Simulation summary

## Mo3 S2 Te2 in C2/m
DFT-PBEsol results
unit cell volume: 268.3 Å³
number of formula units Z: 2

## TaWS2Te2 in P3m1
BEEF-vdW results
cell volume: 143.2 Å³
number of atoms in the cell: 6

## Be2 Ge1 Li4 Sn1 in P-4m2
MACE-MPA-0 (machine-learned potential) results
unit cell volume: 106.1 Å³
number of formula units Z: 1

## double perovskite Ba2CdWO6 in Fm-3m
DFT (LDA) results
cell volume V: 558.4 Å³
number of formula units Z: 4

## In2Al3PAs4 in Cm
DFT-PBEsol results
unit-cell volume (20 atoms): 484.5 Å³

## As2 Se1 Te2 in R3m
PBE+D3(BJ) results
unit cell volume (hexagonal axes): 377.6 Å³
number of atoms in the cell: 15

## O7 Sb2 Te2 in C2/m
DFT (LDA) results
volume of the conventional unit cell: 324.1 Å³
number of formula units Z: 2
volume per atom: 14.73 Å³

## Br6 Mg1 Na2 Sn1 in R3
DFT-PBEsol results
unit-cell volume (hexagonal axes, Z = 3): 880.4 Å³
volume per atom: 29.35 Å³

## Au1 Cu1 in Pmma
DFT-PBEsol results
unit cell volume (Z = 2): 56.86 Å³
volume per atom: 14.21 Å³

## Al4 Ga1 Sb5 in I-4m2
DFT-r2SCAN results
volume of the conventional unit cell: 587.2 Å³
number of formula units Z: 2
volume per atom: 29.36 Å³

## Cs3 In1 Mg1 Sn3 in P21/m
DFT-r2SCAN results
conventional cell volume (16 atoms): 741.0 Å³

## B1 Fe1 N1 O1 in P4/nmm
DFT-r2SCAN results
volume of the conventional unit cell (Z = 2): 66.48 Å³
volume per atom: 8.310 Å³